| formula | method | remark | result |
|---|---|---|---|
| HgF2 (100)/CaO (100) heterojunction, lattice match 2 | r2SCAN+rVV10 with HSE06 band edges | - | VBO (film − the substrate) -1.33 eV; CBO (film − the substrate) -4.15 eV |
| cubic GeTe (100)/AgLaOS (001) heterojunction | r2SCAN+rVV10 with HSE06 band edges | - | VBO (film − the substrate) 0.62 eV; CBO (film − the substrate) -1.50 eV |
| AlAs (100)/BaTe (100) heterojunction | r2SCAN+rVV10 with HSE06 band edges | - | VBO (film − the substrate) 0.63 eV; CBO (film − the substrate) 0.57 eV |
| MgF2 (100)/NbO2 (100) heterojunction | r2SCAN+rVV10 with HSE06 band edges | - | VBO (film − the substrate) -6.12 eV; CBO (film − the substrate) 1.99 eV |
| Bi2GeTe4 (0001)/ZnTiO3 (0001) heterojunction | r2SCAN+rVV10 with HSE06 band edges | - | VBO (film − the substrate) 1.57 eV |
| rhombohedral BaTiO3 (11-20)/cubic SrZrO3 (110) heterojunction | r2SCAN+rVV10 with HSE06 band edges | - | VBO (film − the substrate) -0.04 eV; CBO (film − the substrate) -1.22 eV |
| Fd-3m La2Hf2O7(110) on P-3m1 SrMg2As2(0001) | r2SCAN+rVV10 with HSE06 band edges | - | VBO (film − the substrate) -3.48 eV; CBO (film − the substrate) 0.56 eV |
| P-421m BaSe3(100) on Fm-3m SrCl2(111) | r2SCAN+rVV10 with HSE06 band edges | - | VBO (film − the substrate) 2.29 eV; CBO (film − the substrate) -2.50 eV |
| I-42d CuInSe2(110) on I-42d MgGeAs2(110) | r2SCAN+rVV10 | not checked against measurements | VBO (film − the substrate) 0.32 eV; CBO (film − the substrate) -0.88 eV |
| rhombohedral Ga2O3 (10-11)/La2Si2O7 (001) heterojunction | r2SCAN+rVV10 with HSE06 band edges | - | VBO (film − the substrate) -1.09 eV; CBO (film − the substrate) -3.41 eV |
| InGaAs2 (100) [zincblende (110)]/Ge (110) heterojunction | hybrid DFT (HSE06) | not checked against measurements | VBO (film − the substrate) -0.44 eV; CBO (film − the substrate) -0.56 eV |